Computed values

When triclinic La3Co5ZrO14 (P1) is calculated with PBE+U, the volume of the conventional unit cell is 311.2 Å³ and the number of atoms in the cell is 23. We ran DFT-PBEsol on Mg2Rh (I4/mmm) and found that its unit cell volume is 100.7 Å³, its number of atoms in the cell is 6 and its volume per atom is 16.79 Å³.